DFT results

According to DFT (PBEsol), Ba₂Ni₂Al in No. 71 has a conventional cell volume of 248.1 Å³, a number of atoms in the cell of 10 and a volume per atom of 24.81 Å³.